First-principles data

| Compound | Space group | Case | Method | Remark | Result | measured |
|---|---|---|---|---|---|---|
| trigonal In4AlGaAs4Sb2 | P3m1 | - | DFT-PBEsol | - | computed band gap 0.00 eV | - |
| trigonal CaLaAu2Ge2 | P-3m1 | - | DFT-r2SCAN | - | magnetic moment 0.00 μB per atom | - |
| rhombohedral CaMnN2 | R-3m | - | r2SCAN+rVV10 | - | computed least direct gap 1.10 eV | - |
| orthorhombic MoTiGe2Si2 | F222 | - | DFT-r2SCAN | - | bulk modulus 156 GPa | - |
| monoclinic HfPtS4 | P2/m | - | PBE+D3(BJ) | - | lowest optical phonon at the zone centre (negative if imaginary) -83.94 cm⁻¹ | - |
| rhombohedral BNH2 | R3m | - | PBE0 | - | band gap by PBE0 7.91 eV | - |
| monoclinic Co2AgCuSn4 | P2/m | - | DFT-PBEsol | - | volume 18.2 Å³ per atom | - |
| AlSb | - | at 4 GPa | DFT-PBEsol | doubtful | mean linear thermal expansion coefficient at 300 K 0.726 10⁻⁶/K | AlSb (sphalerite, F-43m) at ambient pressure: linear thermal expansion coefficient 4.2 10⁻⁶/K (300 K) |